## C15 ScNi2
revPBE results
volume of the conventional unit cell (Z = 8): 337.9 Å³

## Sc9Hf4Al7C16 (space group No. 160)
r²SCAN results
volume of the unit cell (hexagonal axes): 1333 Å³
number of formula units Z: 3

## cubic Ba2YTaO6
r2SCAN+D4 results
cell volume (40 atoms): 602.0 Å³
volume per atom: 15.05 Å³

## IrI2Br2 (space group No. 2)
r2SCAN+rVV10 results
unit cell volume: 2606 Å³
number of atoms in the cell: 80
volume per atom: 32.57 Å³

## Na3TlFe2O6 (space group C2/m)
r2SCAN+U results
unit-cell volume (Z = 2): 277.9 Å³

## LaPt (space group No. 187)
r2SCAN+rVV10 results
unit cell volume: 54.34 Å³
number of formula units Z: 1

## Zn30OTe24S5 (space group No. 8)
HSEsol results
cell volume V (Z = 2): 3073 Å³
volume per atom: 25.61 Å³

## CsAg2I3 (space group No. 4)
r²SCAN results
unit cell volume (12 atoms): 460.3 Å³

## rhombohedral Bi2Se3
HSE06+D3 results
unit cell volume (hexagonal axes): 417.9 Å³
number of atoms in the cell: 15

## BaPtSi3 (space group No. 107)
revTPSS results
unit-cell volume: 192.1 Å³
number of formula units Z: 2

## SrBi2O4 (space group No. 166)
HSE06+D3(BJ) results
volume of the unit cell (hexagonal axes, Z = 3): 391.8 Å³

## γ-GaSe (space group R3m)
optB86b-vdW results
unit cell volume (hexagonal axes): 298.9 Å³
number of formula units Z: 6
volume per atom: 24.91 Å³

## CaIrAs (space group No. 187)
GGA-PBEsol results
unit-cell volume: 62.24 Å³
number of atoms in the cell: 3
volume per atom: 20.75 Å³

## LiAsO2 (space group No. 166)
LDA results
unit cell volume (hexagonal axes, Z = 3): 121.9 Å³

## WMoSi4 (space group No. 74)
GGA-PBEsol results
cell volume: 319.6 Å³
number of formula units Z: 4

## Zn5S3SeTe (space group R3m)
HSE06 results
unit cell volume (hexagonal axes): 668.6 Å³
number of formula units Z: 3

## Li2ClI (space group No. 156)
PET-MAD-S 1.6 (machine-learned potential) results
unit cell volume (4 atoms): 104.8 Å³

## ZrIr5 (space group Cmmm)
r²SCAN results
unit cell volume: 181.3 Å³
number of formula units Z: 2

## TiRh2Be (space group No. 225)
r²SCAN results
volume of the conventional unit cell: 203.4 Å³
number of formula units Z: 4
volume per atom: 12.71 Å³

## VFeBeGa (space group No. 216)
r²SCAN results
conventional cell volume: 180.0 Å³
number of formula units Z: 4
volume per atom: 11.25 Å³

## BeZn3Te3S (space group No. 160)
SCAN+rVV10 results
remark: doubtful: the cell isn't fully relaxed
unit-cell volume (hexagonal axes): 579.0 Å³
number of atoms in the cell: 24
volume per atom: 24.12 Å³

## CdHg3ZnS5 (space group R3m)
BEEF-vdW results
unit cell volume (hexagonal axes): 781.5 Å³
number of formula units Z: 3

## YCuTe2 (space group No. 164)
AM05+U results
unit cell volume: 99.84 Å³
number of atoms in the cell: 4

## Fe3Ni2 (space group No. 53)
GGA-PBEsol results
unit cell volume: 109.8 Å³
number of atoms in the cell: 10